Q: What does r²SCAN give for CaIrZn₂ (space group Cmcm, #63)?
A: The interband contribution to ε2 at 0.5 eV is 52, the interband contribution to ε2 at 0.75 eV is 39, the interband contribution to ε2 at 1 eV is 33, the interband contribution to ε2 at 1.25 eV is 26, the interband contribution to ε2 at 1.5 eV is 23 and the interband contribution to ε2 at 2 eV is 25.

Q: What does GGA-PBEsol give for Zr₂Fe₂Al (space group Immm, #71) (+3% axial strain in the [100] direction)?
A: The lowest zone-center optical phonon frequency (negative if imaginary) is 140.2 1/cm.

Q: What does r2SCAN+rVV10 give for C₁₆H₁₄Cl₂N₂ (space group P-1, #2)?
A: The electron effective mass is 3.40 m_e.

Q: What does r2SCAN+rVV10 give for P6/mmm SrPd5(10-10) on P4/nmm TaMoN(001)?
A: The separation work is 2.20 J/m², the minimum atom–atom distance between film and substrate is 2.29 Å and the contact potential difference Φ(SrPd₅) − Φ(TaMoN) is 2.58 eV.